At the r2SCAN+rVV10 level, triclinic rubidium pyroselenite in P1 shows a volume of the unit cell of 175.8 Å³, a number of atoms in the cell of 9 and a volume per atom of 19.53 Å³.
At the PBEsol level, monoclinic Cd$_3$ZnSe$_4$ in Pc shows a volume of the unit cell of 426.6 Å³ and a number of atoms in the cell of 16.
According to PBE, tetragonal Sr$_2$NbZrO$_6$ in P4/mmm has a volume of the unit cell (10 atoms) of 139.8 Å³.
According to r2SCAN+U, triclinic Sr$_{16}$Ni$_{15}$RuO$_{48}$ in P1 has a volume of the unit cell (80 atoms) of 973.6 Å³.